HSEsol gives SeTeZn$_2$ (P$\bar{4}$m2, #115) a unit cell volume of 100.3 Å³, a number of formula units Z of 1 and a volume per atom of 25.07 Å³.

PBEsol predicts that O$_4$Sc$_5$Se (R$\bar{3}$m, #166) has a unit cell volume (hexagonal axes) of 369.4 Å³ and a number of atoms in the cell of 30.

r2SCAN gives IrLa$_3$ (Cmcm, #63) a unit cell volume of 511.0 Å³, a number of formula units Z of 4 and a volume per atom of 31.94 Å³.

r2SCAN predicts that AlCdIr$_2$ (Cmmm, #65) has a unit cell volume (Z = 2) of 119.7 Å³.

PBEsol predicts that MoTi$_3$ (Immm, #71) has a unit cell volume of 128.5 Å³ and a number of atoms in the cell of 8.

MS-PBEl gives NRuW$_2$ (P$\bar{6}$m2, #187) a unit cell volume of 49.94 Å³ and a number of formula units Z of 1.

PBEsol+D3 predicts that RbLiTeI6 (P312) (remark: doubtful: it relaxed to a cell whose proportions differ from the given one's by over 8%) has a unit cell volume (9 atoms) of 366.5 Å³.

r2SCAN gives C$_3$GaMo$_4$ (P6$_3$/mmc, #194) a unit cell volume (16 atoms) of 193.0 Å³.

PET-OMat-S (machine-learned potential) predicts that ordered In$_{0.5}$Al$_{0.5}$N (I4$_1$/amd, #141) has a unit cell volume (16 atoms) of 173.8 Å³.

r2SCAN+rVV10 predicts that Bi$_3$S$_6$Si (Cmc2$_1$, #36) has a unit cell volume (40 atoms) of 988.4 Å³.

r2SCAN-L predicts that La2Ni3Ge (P-6m2) has a unit cell volume of 121.0 Å³ and a number of formula units Z of 1.

r2SCAN gives ordered ZnS$_{0.5}$Te$_{0.5}$ (R3m, #160) a unit cell volume (hexagonal axes, 12 atoms) of 287.1 Å³.

PBEsol predicts that CdCu$_4$Zr (F$\bar{4}$3m, #216) has a unit cell volume (24 atoms) of 338.0 Å³.

PBEsol gives Ge$_4$Mn$_7$Ti (C2/m, #12) a unit cell volume of 297.8 Å³ and a number of atoms in the cell of 24.

r2SCAN+rVV10 gives C$_{15}$H$_{11}$NO$_3$ (P$\bar{1}$, #2) a unit cell volume (60 atoms) of 542.4 Å³.

PET-OMAD-S (machine-learned potential) predicts that rock-salt LaSb (Fm-3m) has a unit cell volume (8 atoms) of 273.1 Å³ and a volume per atom of 34.14 Å³.

r2SCAN gives YVO4 (P4/nbm) a unit cell volume of 140.2 Å³, a number of formula units Z of 2 and a volume per atom of 11.68 Å³.

r2SCAN predicts that Ca$_6$O$_8$V (Fm$\bar{3}$m, #225) has a unit cell volume (Z = 4) of 828.6 Å³ and a volume per atom of 13.81 Å³.

PBEsol predicts that Au$_3$BiIn$_2$ (Cmcm, #63) has a unit cell volume of 551.3 Å³ and a number of atoms in the cell of 24.

PBE predicts that tin dioxide (SnO$_2$) (P4$_2$/nmc, #137) has a unit cell volume of 72.74 Å³ and a number of formula units Z of 2.

PBEsol gives GeO$_3$Ti (R$\bar{3}$, #148) a unit cell volume (hexagonal axes) of 423.6 Å³, a number of atoms in the cell of 30 and a volume per atom of 14.12 Å³.

PBEsol gives In3AlN4 (R3m) a unit cell volume (hexagonal axes, 24 atoms) of 341.1 Å³.

MACE-MPA-0 (machine-learned potential) gives Ba2TiSnO6 (P4/mmm) a unit cell volume (10 atoms) of 138.3 Å³.

BEEF-vdW predicts that IrNi$_2$Y$_3$ (P4/mmm, #123) has a unit cell volume (6 atoms) of 119.3 Å³.